| compound | space group | case | functional | formation energy with the Fermi level at midgap [eV] |
|---|---|---|---|---|
| ZnAs₂ (zinc diarsenide) | #96 | P_As, 8b position, fractional coordinates 0.0, 0.98, 0.87, optimal growth conditions for forming the defect | r2SCAN with HSE06 band edges | 0.10 |